* Pd0.492Au0.508 (Fm-3m), random alloy: r2SCAN meta-GGA average Pd–Pd nearest-neighbor distance 2.83 Å, average first-neighbour Pd–Au interatomic distance 2.84 Å, average Au–Au nearest-neighbor distance 2.87 Å
* GdAl₀.₈₇₅Ga₀.₁₂₅O₃ (Pnma, No. 62), randomly mixed alloy: r2SCAN meta-GGA average first-neighbour Al–O interatomic distance 1.91 Å, average first-neighbour Ga–O interatomic distance 1.96 Å
* (In₀.₇₅Al₀.₂₅)₂O₃ (R3̄c, No. 167), randomly mixed alloy: r2SCAN meta-GGA average first-neighbour In–O interatomic distance 2.18 Å, average first-neighbour Al–O interatomic distance 2.00 Å
* Pb₀.₆₂₂Sn₀.₃₇₈Se (Fm3̄m, No. 225), randomly mixed alloy: r2SCAN+rVV10 average first-neighbour Pb–Se interatomic distance 3.06 Å, average first-neighbour Sn–Se interatomic distance 3.02 Å
* YMg₀.₅Au₀.₅ (Pm3̄m, No. 221), randomly mixed alloy: r2SCAN meta-GGA average first-neighbour Y–Mg interatomic distance 3.25 Å, average first-neighbour Y–Au interatomic distance 3.15 Å
* RuSi₀.₂₃₃Al₀.₇₆₇ (Pm3̄m, No. 221), randomly mixed alloy: r2SCAN meta-GGA average first-neighbour Ru–Si interatomic distance 2.52 Å, average first-neighbour Ru–Al interatomic distance 2.58 Å
* BaZr₀.₇₅Nb₀.₂₅O₃ (Pm3̄m, No. 221), randomly mixed alloy: r2SCAN meta-GGA average first-neighbour Zr–O interatomic distance 2.10 Å, average first-neighbour Nb–O interatomic distance 2.05 Å
* AgGa(Te₀.₃₇₅S₀.₆₂₅)₂ (I4̄2d, No. 122), randomly mixed alloy: r2SCAN+rVV10 average first-neighbour Ag–Te interatomic distance 2.77 Å, average first-neighbour Ag–S interatomic distance 2.57 Å, average first-neighbour Ga–Te interatomic distance 2.59 Å, average first-neighbour Ga–S interatomic distance 2.31 Å
* CaSrO (10.8% Ca) (Fm3̄m, No. 225), randomly mixed alloy: r2SCAN meta-GGA average first-neighbour Ca–O interatomic distance 2.49 Å, average first-neighbour Sr–O interatomic distance 2.57 Å
* Ni₀.₃₇₅Cu₀.₆₂₅WO₄ (P2/c, No. 13), randomly mixed alloy: r2SCAN+U average first-neighbour Ni–O interatomic distance 2.08 Å, average first-neighbour Cu–O interatomic distance 2.09 Å
* ZnGe₀.₈₉₃Si₀.₁₀₇As₂ (I4̄2d, No. 122), randomly mixed alloy: r2SCAN meta-GGA average first-neighbour Ge–As interatomic distance 2.44 Å, average first-neighbour Si–As interatomic distance 2.38 Å
* In₂O₂.₈₁₂Se₀.₁₈₈ (Ia3̄, No. 206), randomly mixed alloy: r2SCAN meta-GGA average first-neighbour In–O interatomic distance 2.22 Å, average first-neighbour In–Se interatomic distance 2.50 Å